Computed values

V3Se4 (No. 12)
functional: r2SCAN meta-GGA
heat capacity at 50 K and constant volume: 38.5 J/(mol K)
heat capacity at 100 K and constant volume: 102.9 J/(mol K)
heat capacity at 200 K and constant volume: 150.5 J/(mol K)
heat capacity at 298 K and constant volume: 163.1 J/(mol K)
heat capacity at 600 K and constant volume: 171.5 J/(mol K)
heat capacity at 1000 K and constant volume: 173.6 J/(mol K)

Cd2BeO3 (Cmc21)
functional: r2SCAN meta-GGA
heat capacity at 50 K and constant volume: 27.0 J/(mol K)
heat capacity at 100 K and constant volume: 51.0 J/(mol K)
heat capacity at 200 K and constant volume: 89.4 J/(mol K)
heat capacity at 298 K and constant volume: 112.8 J/(mol K)
heat capacity at 600 K and constant volume: 138.0 J/(mol K)
heat capacity at 1000 K and constant volume: 145.2 J/(mol K)